Calculated properties

LDA gives rhombohedral Pb<sub>3</sub>MgS<sub>2</sub>Se<sub>2</sub> [R3m] a conventional cell volume (hexagonal axes) of 593.6 Å³, a number of atoms in the cell of 24 and a volume per atom of 24.73 Å³.